Calculated properties

[r2SCAN] CsSmO2 [P63/mmc]: unit cell volume = 156.6 Å³, number of formula units Z = 2
[PBEsol] TiZnTe4 [P2/m]: unit cell volume = 162.8 Å³, number of atoms in the cell = 6
[PBE] hexagonal Ti6ZnSn [P-6m2]: unit cell volume = 138.0 Å³, number of atoms in the cell = 8
[r2SCAN] orthorhombic RbScHf2O6 [Amm2]: unit cell volume = 276.2 Å³, number of atoms in the cell = 20, volume per atom = 13.81 Å³
[HSE06] rhombohedral K3TaSeTe3 [R3m]: unit cell volume (hexagonal axes) = 930.4 Å³, number of atoms in the cell = 24, volume per atom = 38.77 Å³
[PET-OMat-S (machine-learned potential)] orthorhombic Hf3TiFe2 [Amm2]: unit cell volume (12 atoms) = 201.3 Å³
[LDA] monoclinic Tl2SnS3 [C2/m]: unit cell volume = 606.2 Å³, number of formula units Z = 4
[r2SCAN] Lu2RuCd [Pm-3m]: unit cell volume = 335.2 Å³, number of formula units Z = 4
[PET-MAD-S 1.6 (machine-learned potential)] monoclinic MgY2Zn2Cd2 [C2/m]: unit cell volume = 308.9 Å³, number of formula units Z = 2, volume per atom = 22.07 Å³
[HSEsol] monoclinic Ba8Bi8AuCl39 [P2]: unit cell volume (Z = 1) = 1978 Å³
[SevenNet-0 (machine-learned potential)] SrCu3Ag2 [P6/mmm]: unit cell volume = 112.6 Å³, number of atoms in the cell = 6
[r2SCAN] AlB2-type UB2: unit cell volume (Z = 1) = 33.42 Å³
[r2SCAN] thortveitite-type In2Ge2O7: unit cell volume (Z = 2) = 285.4 Å³, volume per atom = 12.97 Å³
[PET-OMat-S (machine-learned potential)] hexagonal HfTi3 [P6_3/mmc]: unit cell volume = 149.1 Å³, number of formula units Z = 2
[r2SCAN] orthorhombic BaPdGa [Pnma]: unit cell volume = 314.2 Å³, number of atoms in the cell = 12
[PBEsol] cubic SrAlO3 [Pm-3m]: unit cell volume (5 atoms) = 54.36 Å³